Simulation summary

Q: What does r²SCAN give for tetragonal SrW3 (#129)?
A: The total spin moment is 0.25 μB/formula unit.

Q: What does r²SCAN give for trigonal Li5TlB4 (#164)?
A: The total spin moment is 0.00 μB/formula unit.

Q: What does r²SCAN give for Li5GaGe2O8 (Pc)?
A: The total spin moment is 0.00 μB/formula unit.

Task: estimate the r2SCAN+rVV10 result for hexagonal BeCN2 (#194).
Answer: total spin moment 0.00 μB/formula unit

Task: estimate the r²SCAN result for LiBe5 (F-43m).
Answer: total spin moment 0.00 μB/formula unit

Q: What does r²SCAN give for Co4Pd5In (P4/mmm) (remark: another spin order may be lower)?
A: The total spin moment is 9.54 μB/formula unit.

Q: What does r2SCAN+U give for triclinic Ba6Mn5V2O3(PO4)(P2O7)5 (#1) (remark: the magnetic order is undecided)?
A: The total spin moment is 2.00 μB/formula unit.

Q: What does r²SCAN give for orthorhombic Bi4Cu4S9 (#62)?
A: The total spin moment is 0.00 μB/formula unit.

Q: What does r²SCAN give for cubic YCr2Al20 (#227)?
A: The total spin moment is 3.19 μB/formula unit.

Q: What does r²SCAN give for Li2PdSn (F-43m)?
A: The total spin moment is 0.00 μB/formula unit.

Q: What does GGA-PBE give for tetragonal HoNb2Ru4Ge2 (#123) (remark: 4f moments left out)?
A: The total spin moment is 0.00 μB/formula unit.

Task: estimate the r²SCAN result for tetragonal TiMoN2 (#123).
Answer: total spin moment 0.00 μB/formula unit